{"formula": "Ba3SeO6", "sg": "R-3", "xc": "r2SCAN+rVV10", "unit cell volume (hexagonal axes, Z = 3) [Å³]": 469.2, "volume per atom [Å³]": 15.64}
{"formula": "Sc3SeO2", "sg": "Immm, #71", "xc": "r2SCAN", "cell volume [Å³]": 171.2, "number of atoms in the cell": 12, "volume per atom [Å³]": 14.26}
{"formula": "Ba2SrO3", "sg": "Immm, #71", "xc": "r2SCAN", "volume of the unit cell (12 atoms) [Å³]": 238.7}
{"formula": "BaZnGa2Ge", "sg": "I-4m2, #119", "xc": "PBEsol", "unit cell volume (Z = 2) [Å³]": 215.0}
{"formula": "SrNiSn2Ge", "sg": "I4mm, #107", "xc": "PET-OMat-S (machine-learned potential)", "cell volume V [Å³]": 231.8, "number of formula units Z": 2}
{"formula": "V5Cr6MoGe4", "sg": "C2, #5", "xc": "PBEsol", "unit-cell volume [Å³]": 396.8, "number of atoms in the cell": 32, "volume per atom [Å³]": 12.40}
{"formula": "PbZrF6", "sg": "Cmme", "xc": "HSE06", "conventional cell volume [Å³]": 458.2, "number of formula units Z": 4, "volume per atom [Å³]": 14.32}
{"formula": "Fe17O18", "sg": "P-1", "xc": "r2SCAN+U+rVV10", "cell volume V (35 atoms) [Å³]": 358.8}
{"formula": "Cu2CoAl", "sg": "P-3m1, #164", "xc": "EAM (force field)", "unit-cell volume (Z = 1) [Å³]": 50.43, "volume per atom [Å³]": 12.61}
{"formula": "LaAlGe2", "sg": "P-3m1, #164", "xc": "SevenNet-0 (machine-learned potential)", "cell volume V [Å³]": 186.2, "number of atoms in the cell": 8}
{"formula": "Sr2LaRh", "sg": "P4/nmm, #129", "xc": "r2SCAN", "unit cell volume [Å³]": 318.4, "number of formula units Z": 2}
{"formula": "Ag3PS4", "sg": "Pmn21, #31", "xc": "r2SCAN", "cell volume (16 atoms) [Å³]": 343.7}
{"formula": "Mn3SiO8", "sg": "P-3m1, #164", "xc": "r2SCAN", "unit cell volume [Å³]": 105.2, "number of atoms in the cell": 12}
{"formula": "Rb6ScSe4", "sg": "P63mc", "xc": "r2SCAN+rVV10", "unit cell volume (Z = 2) [Å³]": 842.4, "volume per atom [Å³]": 38.29}
{"formula": "Lu3BiTi4O14", "sg": "R-3m, #166", "xc": "r2SCAN+U", "volume of the conventional unit cell (hexagonal axes) [Å³]": 770.2, "number of atoms in the cell": 66}
{"formula": "Bi2Br4ICl", "sg": "Cm, #8", "xc": "r2SCAN+rVV10", "cell volume [Å³]": 578.1, "number of formula units Z": 2}
{"formula": "cubic SrSnO3", "xc": "PBEsol", "unit cell volume (5 atoms) [Å³]": 66.69, "volume per atom [Å³]": 13.34}
{"formula": "SrNbNO2", "sg": "Ima2, #46", "xc": "revPBE0", "cell volume (Z = 4) [Å³]": 271.4}
{"formula": "YSc2Ni2", "sg": "P4/mbm, #127", "xc": "r2SCAN", "volume of the conventional unit cell (10 atoms) [Å³]": 191.3}
{"formula": "CsRbMgI4", "sg": "I4mm, #107", "xc": "vdW-DF2", "volume of the unit cell [Å³]": 668.1, "number of formula units Z": 2}
{"formula": "Ba3Ti3O6(BO3)2", "sg": "P-62m, #189", "xc": "r2SCAN", "cell volume [Å³]": 255.8, "number of formula units Z": 1}
{"formula": "RuPdO4", "sg": "Cmmm, #65", "xc": "MS0", "volume of the conventional unit cell [Å³]": 127.4, "number of formula units Z": 2, "volume per atom [Å³]": 10.62}
{"formula": "Al4N2PAs", "sg": "P3m1, #156", "xc": "r2SCAN", "volume of the unit cell (8 atoms) [Å³]": 123.7}
{"formula": "CuAu-type InGaAs2", "xc": "PET-MAD-S 1.6 (machine-learned potential)", "unit cell volume [Å³]": 102.3, "number of formula units Z": 1}